DFT results

Task: estimate the r2SCAN result for Ta2NbO7F (Cmmm, #65).
Answer: ΔE_f -3.03 eV/atom

Task: estimate the r2SCAN + spin-orbit coupling result for free holes in LaAgSeS (R-3m, #166).
Answer: thermoelectric power at 600 K and a carrier density of 1e+18 cm⁻³ 750 uV/K, thermoelectric power at 600 K and a carrier density of 1e+19 cm⁻³ 552 uV/K, thermoelectric power at 600 K and a carrier density of 1e+20 cm⁻³ 355 uV/K and thermoelectric power at 600 K and a carrier density of 1e+21 cm⁻³ 169 uV/K